r2SCAN predicts that a (010) slab of orthorhombic lithium hydrogen selenite (LiHSeO₃) in P2₁2₁2₁ (O-terminated, with O and LiH beneath) has a surface relaxation Δz of the outer O atoms (relative to the slab center, outward positive) of -1.28 Å.
r2SCAN predicts that a (001) slab of orthorhombic ZrNb₂C₂ in Immm (terminated by half a plane of Zr, with C beneath) has a surface relaxation Δz of the outer Zr atoms (relative to the slab center, outward positive) of -0.19 Å.
r2SCAN gives a (110) slab of tetragonal yttrium dicarbide in I4/mmm (YC₂-terminated, with YC₂ beneath) a surface relaxation Δz of the outer Y atoms (relative to the slab center, outward positive) of -0.15 Å and a surface relaxation Δz of the outer C atoms (relative to the slab center, outward positive) of 0.07 Å.
r2SCAN predicts that a (100) slab of tetragonal ThPS in P4/nmm (ThPS-terminated, with ThPS beneath) has a surface relaxation Δz of the outer Th atoms (relative to the slab center, outward positive) of -0.19 Å, a surface relaxation Δz of the outer P atoms (relative to the slab center, outward positive) of 0.23 Å and a surface relaxation Δz of the outer S atoms (relative to the slab center, outward positive) of -0.04 Å.
r2SCAN predicts that a (010) slab of monoclinic barium magnesium disilicate (terminated by 2 Ba, with 2 O beneath) has a surface relaxation Δz of the outer Ba atoms (relative to the slab center, outward positive) of -0.35 Å.
r²SCAN+U predicts that a (102̄) slab of monoclinic AgZnNiF₆ in C2/c (F-terminated, with 2 F, F, AgZnNi and 2 F beneath) has a surface relaxation Δz of the outer F atoms (relative to the slab center, outward positive) of -1.38 Å.
r2SCAN predicts that a (001) slab of kyanite-type Al₂GeO₅ (terminated by 2 O, with Al beneath) has a surface relaxation Δz of the outer O atoms (relative to the slab center, outward positive) of 0.02 Å.
r²SCAN+rVV10 predicts that a (101) slab of tetragonal BaCdSbF in P4/nmm (Sb-terminated, with CdF beneath) has a surface relaxation Δz of the outer Sb atoms (relative to the slab center, outward positive) of 0.08 Å.
r2SCAN predicts that a (103) slab of tetragonal YNi₂Si₂ in I4/mmm (Ni-terminated, with Si beneath) has a surface relaxation Δz of the outer Ni atoms (relative to the slab center, outward positive) of -0.33 Å.
r2SCAN predicts that a (010) slab of thortveitite-type zinc pyrophosphate (Zn-terminated, with 2 O beneath) has a surface relaxation Δz of the outer Zn atoms (relative to the slab center, outward positive) of -0.31 Å.
r2SCAN predicts that a (100) slab of tetragonal HfZr₂Si₂ in P4/mbm (terminated by half a plane of Hf, with Si beneath) has a surface relaxation Δz of the outer Hf atoms (relative to the slab center, outward positive) of -0.17 Å.
r2SCAN predicts that a (111) slab of tetragonal ZrRh₂Pt in P4/mmm (ZrRh₂Pt-terminated, with ZrRh₂Pt beneath) has a surface relaxation Δz of the outer Zr atoms (relative to the slab center, outward positive) of -0.08 Å, a surface relaxation Δz of the outer Rh atoms (relative to the slab center, outward positive) of -0.06 Å and a surface relaxation Δz of the outer Pt atoms (relative to the slab center, outward positive) of -0.04 Å.
r2SCAN predicts that a (010) slab of monoclinic Sc₂NiGeSi in C2/m (Sc₂NiGeSi-terminated, with Sc₂NiGeSi beneath) has a surface relaxation Δz of the outer Si atoms (relative to the slab center, outward positive) of 0.16 Å, a surface relaxation Δz of the outer Sc atoms (relative to the slab center, outward positive) of -0.07 Å, a surface relaxation Δz of the outer Ge atoms (relative to the slab center, outward positive) of -0.01 Å and a surface relaxation Δz of the outer Ni atoms (relative to the slab center, outward positive) of -0.20 Å.
r2SCAN gives a (101̄0) slab of MgZn2-type TiZn₂ (Ti₂Zn-terminated, with 2 Zn beneath) a surface relaxation Δz of the outer Ti atoms (relative to the slab center, outward positive) of -0.22 Å and a surface relaxation Δz of the outer Zn atoms (relative to the slab center, outward positive) of 0.11 Å.
r2SCAN predicts that the (110) surface of Ni2MnAl in Fm-3m (ending in Ni2MnAl over Ni2MnAl) has a surface relaxation Δz of the outer Ni atoms (relative to the slab center, outward positive) of -0.13 Å, a surface relaxation Δz of the outer Al atoms (relative to the slab center, outward positive) of 0.05 Å and a surface relaxation Δz of the outer Mn atoms (relative to the slab center, outward positive) of 0.10 Å.
r2SCAN gives a (0001) slab of hexagonal La₂YMg₆ in P6/mmm (terminated by half a plane of La₂Y, with 6 Mg beneath) a surface relaxation Δz of the outer La atoms (relative to the slab center, outward positive) of -0.10 Å and a surface relaxation Δz of the outer Y atoms (relative to the slab center, outward positive) of -0.22 Å.
r2SCAN predicts that a (001) slab of tetragonal BaScCo₄P₄ in P4/mmm (terminated by half a plane of Ba, with P beneath) has a surface relaxation Δz of the outer Ba atoms (relative to the slab center, outward positive) of -0.29 Å.
r2SCAN predicts that a (101) slab of orthorhombic BaCuV₂O₇ in Pnma (terminated by 2 O, with Cu, V, 2 O and 2 O beneath) has a surface relaxation Δz of the outer O atoms (relative to the slab center, outward positive) of -0.07 Å.
r2SCAN predicts that the (100) surface of KAuS5 in Ibam (ending in 4 S over S) has a surface relaxation Δz of the outer S atoms (relative to the slab center, outward positive) of 0.03 Å.
r2SCAN gives a (010) slab of orthorhombic CaMgOS in Pca2₁ (CaS-terminated, with MgO beneath) a surface relaxation Δz of the outer Ca atoms (relative to the slab center, outward positive) of -0.06 Å and a surface relaxation Δz of the outer S atoms (relative to the slab center, outward positive) of 0.05 Å.
r²SCAN+rVV10 predicts that a (110) slab of monoclinic K₃DyAs₂S₈ in C2/c (K-terminated, with As beneath) has a surface relaxation Δz of the outer K atoms (relative to the slab center, outward positive) of -0.44 Å.
r2SCAN predicts that a (100) slab of tetragonal Tb₂Ni₂Sn in P4/mbm (Tb-terminated, with Ni beneath) has a surface relaxation Δz of the outer Tb atoms (relative to the slab center, outward positive) of -0.14 Å.
r²SCAN+rVV10 predicts that a (112̄0) slab of rhombohedral MgZnTeSe in R3m (MgZnTeSe-terminated, with MgZnTeSe beneath) has a surface relaxation Δz of the outer Te atoms (relative to the slab center, outward positive) of 0.27 Å, a surface relaxation Δz of the outer Zn atoms (relative to the slab center, outward positive) of -0.48 Å, a surface relaxation Δz of the outer Se atoms (relative to the slab center, outward positive) of 0.06 Å and a surface relaxation Δz of the outer Mg atoms (relative to the slab center, outward positive) of -0.52 Å.
r²SCAN+U gives a (21̄1̄1) slab of trigonal Na₁₄Mn₂O₉ in P3̄ (Na-terminated, with Na and Na₃Mn beneath) a surface relaxation Δz of the outer Na atoms (relative to the slab center, outward positive) of -0.03 Å.
r²SCAN+rVV10 gives a (102) slab of tetragonal Cu₂BeSiTe₄ in I4̄2m (Cu₂BeSiTe₄-terminated, with Cu₂BeSiTe₄ beneath) a surface relaxation Δz of the outer Cu atoms (relative to the slab center, outward positive) of -0.54 Å, a surface relaxation Δz of the outer Si atoms (relative to the slab center, outward positive) of -0.90 Å and a surface relaxation Δz of the outer Be atoms (relative to the slab center, outward positive) of -0.59 Å.
r2SCAN predicts that a (110) slab of tetragonal ErZrSb in I4/mmm (terminated by half a plane of Zr, with ErSb beneath) has a surface relaxation Δz of the outer Zr atoms (relative to the slab center, outward positive) of -0.22 Å.
r2SCAN predicts that the (101) surface of Ba2SrIn2O6 in I4/mmm (ending in InO over O) has a surface relaxation Δz of the outer In atoms (relative to the slab center, outward positive) of -0.15 Å and a surface relaxation Δz of the outer O atoms (relative to the slab center, outward positive) of 0.01 Å.
r2SCAN gives a (101̄2) slab of trigonal NiPtIrO₆ in P3̄1c (terminated by half a plane of O, with 2 O, half a plane of O and PtIr beneath) a surface relaxation Δz of the outer O atoms (relative to the slab center, outward positive) of 0.07 Å.
r2SCAN predicts that a (0001) slab of hexagonal V₄GaAlN₂ in P6̄m2 (terminated by half a plane of Ga, with V beneath) has a surface relaxation Δz of the outer Ga atoms (relative to the slab center, outward positive) of -0.10 Å.
r2SCAN predicts that a (100) slab of orthorhombic potassium perbromate (KBrO₄) in Pnma (O-terminated, with K beneath) has a surface relaxation Δz of the outer O atoms (relative to the slab center, outward positive) of 0.10 Å.
r2SCAN gives a (112) slab of tetragonal HfNiZn₅ in P4/mmm (terminated by 2 Zn, with HfNiZn beneath) a surface relaxation Δz of the outer Zn atoms (relative to the slab center, outward positive) of 0.05 Å.
r2SCAN gives a (0001) slab of rhombohedral platinum monoboride (PtB) in R3̄m (Pt-terminated, with B beneath) a surface relaxation Δz of the outer Pt atoms (relative to the slab center, outward positive) of -0.08 Å.